We ran PET-OMat-S (machine-learned potential) on HfMoWTiO8 (space group Pm) and found that its cell volume (12 atoms) is 145.9 Å³. When hexagonal BiISe (space group P63mc) is calculated with r2SCAN+D4, the cell volume (6 atoms) is 211.0 Å³.